First-principles data

CsMgP (P4/nmm) by r2SCAN+rVV10 shifted to the HSE06 gap -> theoretical absorption onset energy minus bandgap 0.25 eV, direct absorption edge (α = 10 μm⁻¹) 3.25 eV, absorption coefficient at 589 nm from direct transitions 0.24 per μm, η_max of an ideal 0.5 μm thick solar cell (direct transitions only) 13.3 %
Tl2Au2UTe4 (C2/m) by r2SCAN+rVV10 shifted to the HSE06 gap -> theoretical absorption onset energy minus bandgap 0.42 eV, direct absorption edge (α = 10 μm⁻¹) 1.75 eV, absorption coefficient at 589 nm from direct transitions 21 per μm, η_max of an ideal 0.5 μm thick solar cell (direct transitions only) 19.0 %
Li2CuScO4 (I-4m2) by r2SCAN shifted to the HSE06 gap -> theoretical absorption onset energy minus bandgap 0.00 eV, direct absorption edge (α = 10 μm⁻¹) 1.95 eV, η_max of an ideal 0.5 μm thick solar cell (direct transitions only) 25.9 %
CmZnSbO (P4/nmm) by r2SCAN shifted to the HSE06 gap -> theoretical absorption onset energy minus bandgap 0.98 eV, direct absorption edge (α = 10 μm⁻¹) 2.27 eV, absorption coefficient at 589 nm from direct transitions 8.5 per μm, η_max of an ideal 0.5 μm thick solar cell (direct transitions only) 12.6 %
Cs2NbTe3 (Cmcm) by r2SCAN+rVV10 shifted to the HSE06 gap -> theoretical absorption onset energy minus bandgap 0.29 eV, direct absorption edge (α = 10 μm⁻¹) 1.79 eV, absorption coefficient at 589 nm from direct transitions 4.6 per μm, η_max of an ideal 0.5 μm thick solar cell (direct transitions only) 24.3 %
CrB2O6 (Ibam) by r2SCAN shifted to the HSE06 gap -> theoretical absorption onset energy minus bandgap 0.00 eV, direct absorption edge (α = 10 μm⁻¹) 3.04 eV, absorption coefficient at 589 nm from direct transitions 0.00 per μm, η_max of an ideal 0.5 μm thick solar cell (direct transitions only) 8.0 %
KCu2TcBr8 (P-1) by r2SCAN+rVV10 shifted to the HSE06 gap -> theoretical absorption onset energy minus bandgap 0.03 eV, direct absorption edge (α = 10 μm⁻¹) 0.98 eV, absorption coefficient at 589 nm from direct transitions 12 per μm, η_max of an ideal 0.5 μm thick solar cell (direct transitions only) 28.2 %
FrAuPuSe3 (Cmcm) by r2SCAN+rVV10 shifted to the HSE06 gap -> theoretical absorption onset energy minus bandgap 0.40 eV, direct absorption edge (α = 10 μm⁻¹) 1.39 eV
Ba4PSe2Cl (P2/m) by r2SCAN+rVV10 shifted to the HSE06 gap -> theoretical absorption onset energy minus bandgap 0.16 eV, direct absorption edge (α = 10 μm⁻¹) 2.53 eV, absorption coefficient at 589 nm from direct transitions 7.4 per μm, η_max of an ideal 0.5 μm thick solar cell (direct transitions only) 28.9 %
LaAgSe2 (P-421m) by r2SCAN+rVV10 shifted to the HSE06 gap -> theoretical absorption onset energy minus bandgap 0.48 eV, direct absorption edge (α = 10 μm⁻¹) 3.16 eV, absorption coefficient at 589 nm from direct transitions 0.00 per μm, η_max of an ideal 0.5 μm thick solar cell (direct transitions only) 11.1 %
Ba4Ge2Te5Se3 (P1) by r2SCAN+rVV10 shifted to the HSE06 gap -> theoretical absorption onset energy minus bandgap 0.24 eV, direct absorption edge (α = 10 μm⁻¹) 2.49 eV, absorption coefficient at 589 nm from direct transitions 4.5 per μm, η_max of an ideal 0.5 μm thick solar cell (direct transitions only) 25.6 %
Cs3HoSb2 (Ibam) by r2SCAN+rVV10 shifted to the HSE06 gap (remark: 4f levels left out) -> theoretical absorption onset energy minus bandgap 0.37 eV, direct absorption edge (α = 10 μm⁻¹) 2.26 eV, absorption coefficient at 589 nm from direct transitions 4.4 per μm, η_max of an ideal 0.5 μm thick solar cell (direct transitions only) 20.1 %
LiPbYS3 (C2/m) by r2SCAN shifted to the HSE06 gap -> theoretical absorption onset energy minus bandgap 0.45 eV, direct absorption edge (α = 10 μm⁻¹) 3.50 eV, absorption coefficient at 589 nm from direct transitions 0.00 per μm, η_max of an ideal 0.5 μm thick solar cell (direct transitions only) 6.9 %
LiAm(CN2)2 (P21/m) by r2SCAN shifted to the HSE06 gap -> theoretical absorption onset energy minus bandgap 0.04 eV, direct absorption edge (α = 10 μm⁻¹) 2.37 eV, absorption coefficient at 589 nm from direct transitions 0.00 per μm, η_max of an ideal 0.5 μm thick solar cell (direct transitions only) 18.1 %
YScSe3 (Pnma) by r2SCAN shifted to the HSE06 gap -> theoretical absorption onset energy minus bandgap 0.36 eV, direct absorption edge (α = 10 μm⁻¹) 2.77 eV, absorption coefficient at 589 nm from direct transitions 0.00 per μm, η_max of an ideal 0.5 μm thick solar cell (direct transitions only) 10.9 %
CrTiIrO6 (P42nm) by r2SCAN+U shifted to the HSE06 gap -> theoretical absorption onset energy minus bandgap 0.11 eV, direct absorption edge (α = 10 μm⁻¹) 1.03 eV, absorption coefficient at 589 nm from direct transitions 43 per μm, η_max of an ideal 0.5 μm thick solar cell (direct transitions only) 26.0 %